Simulation summary

tetragonal Sr₂InO₃F in P4/nmm; r2SCAN; E(VB) − E(VB−1) 0.00 eV
AlAsO4 in P21; r2SCAN; E(VB) − E(VB−1) 0.11 eV
tetragonal Ca₃ZnON₂ in P4/mmm; r2SCAN; E(VB) − E(VB−1) 0.00 eV
monoclinic K₂HgSnS₄ in C2; r2SCAN+rVV10; E(VB) − E(VB−1) 0.30 eV